Computed values

* TiRhCuAl (F-43m, no. 216): AM05 average DOS within approximately ±0.2 eV of the Fermi level 0.818 states/eV per atom, average vF 2.768 10⁵ m/s
* Ti2Ag(100) surface (I4/mmm, no. 139), 5.8 Å slab: HSEsol average DOS within approximately ±0.2 eV of the Fermi level 0.884 states/eV per atom
* Ti2AgZnGa2 (P-6m2, no. 187), under 12 GPa pressure: GGA-PBEsol average DOS within approximately ±0.2 eV of the Fermi level 0.619 states/eV per atom
* Ag2CuAl3 (P3m1, no. 156): HSE average DOS within approximately ±0.2 eV of the Fermi level 0.302 states/eV per atom
* Y4Zn4AlPb (P4/m), -2.4% biaxial strain in the (100) plane: r²SCAN average DOS within approximately ±0.2 eV of the Fermi level 0.559 states/eV per atom, elastic strain energy 12.31 meV per atom, average in-plane stress (σxx + σyy)/2 (tensile > 0) -3.712 GPa
* Ti4AlC2Se (P-6m2, no. 187): AM05 average DOS within approximately ±0.2 eV of the Fermi level 0.256 states/eV per atom
* CdSb2 (I4122, no. 98), biaxially strained by +1.5% in the (110) plane, cell otherwise fixed: optB86b-vdW average DOS within approximately ±0.2 eV of the Fermi level 0.161 states/eV per atom
* rocksalt thorium nitride: r2SCAN+SOC average DOS within approximately ±0.2 eV of the Fermi level 0.470 states/eV per atom, average vF 7.377 10⁵ m/s
* Ta7Mo (R-3m, no. 166), +1.2% uniaxial deformation along [1-100]: SCAN+rVV10 average DOS within approximately ±0.2 eV of the Fermi level 1.124 states/eV per atom
* SrLuPt2Ga2 (P-3m1, no. 164): r²SCAN average DOS within approximately ±0.2 eV of the Fermi level 0.499 states/eV per atom, unscreened plasma energy averaged over polarisation directions 5.212 eV, in-plane Drude plasma frequency 6.060 eV, ωp ∥ c 2.837 eV, product of resistivity and electron mean free path, averaged over directions 12.88 10⁻¹⁶ Ω m², bulk resistivity × MFP, basal plane 9.994 10⁻¹⁶ Ω m²
* wolfram (Pm-3n, no. 223), +1.2% (110) biaxial strain: r²SCAN average DOS within approximately ±0.2 eV of the Fermi level 0.293 states/eV per atom, elastic strain energy 7.524 meV per atom, average in-plane stress (σxx + σyy)/2 (tensile > 0) 6.089 GPa
* MgYInCu (F-43m): HSE average DOS within approximately ±0.2 eV of the Fermi level 0.298 states/eV per atom, average vF 8.626 10⁵ m/s